When Mg3RhPt2 (P-3m1) is calculated with DFT (r2SCAN), the interband imaginary permittivity ε″ at 3 eV is 9.2 and the interband imaginary permittivity ε″ at 5 eV is 5.4.
We ran DFT (r2SCAN) on Hf substituting for Co in hcp Co (P63/mmc) (1 in 36) and found that its substitution energy is 0.42 eV.
We ran DFT (PBEsol) on tetragonal Ca2HfGeO6 (I4/m, #87) and found that its median optical excitation energy is 8.547 eV.
We ran DFT (r2SCAN) on La3ScS6 (Pnnm) (at 600 K) and found that its cubic anharmonic force as a percentage of the harmonic force at classical thermal displacements is 22, its % of heat-carrying phonon scattering from 4ph processes is 9 and its wave-like tunneling share of κL in percent is 30.